## tetragonal K2O (space group P42/mnm)
r²SCAN results
conventional cell volume (Z = 2): 153.8 Å³

## ZnMnAs2O7 (space group P21/c)
r²SCAN+U results
conventional cell volume: 538.6 Å³
number of formula units Z: 4

## orthorhombic RhSr2CdO5 (space group Immm)
vdW-DF2 results
conventional cell volume (18 atoms): 280.0 Å³

## tetragonal PtK2Br4 (space group P4/mmm)
r²SCAN results
conventional cell volume: 237.8 Å³
number of formula units Z: 1
volume per atom: 33.96 Å³

## trigonal AlIn3N3P (space group P3m1)
PBEsol results
conventional cell volume (8 atoms): 131.9 Å³
volume per atom: 16.49 Å³

## trigonal Th2YHO5 (space group P3m1)
PBE results
conventional cell volume (Z = 1): 127.0 Å³

## CaF2-type CoSi2
revPBE results
conventional cell volume: 155.9 Å³
number of formula units Z: 4

## inverse perovskite SnSr3O
TPSS results
conventional cell volume: 137.8 Å³
number of atoms in the cell: 5
volume per atom: 27.56 Å³

## tetragonal ordered Na0.5Li0.5ScSe2 (space group P4/mmm)
PET-OMAD-S (machine-learned potential) results
conventional cell volume (8 atoms): 162.9 Å³

## monoclinic HgCd2SeTe2 (space group Cm)
PET-MAD-S 1.6 (machine-learned potential) results
conventional cell volume: 398.1 Å³
number of formula units Z: 2

## orthorhombic Pb2SrTe3 (space group Immm)
PET-OMat-S (machine-learned potential) results
conventional cell volume: 436.6 Å³
number of formula units Z: 2

## tetragonal Pt2BaAs2 (space group I4/mmm)
PBEsol results
conventional cell volume: 407.3 Å³
number of atoms in the cell: 20